Simulation summary

hybrid DFT (HSE06) run on amorphous Al49Si29Mg17Ti5 oxide (remark: a learned potential made the glass) finished: calculated electronic gap counting tail states = 4.798 eV